First-principles data

| Formula | Space group | System | Functional | Remark | E_vac − E_CBM [eV] |
|---|---|---|---|---|---|
| rhombohedral ZnAl4As4Se | R3m, no. 160 | (11-20) surface, 4.0 Å film | r²SCAN | - | 3.52 |
| orthorhombic LiTbO2 | Pnma, no. 62 | (100) surface, top layer O, then Li, from the bulk band edges | HSE | 4f levels left out | 0.79 |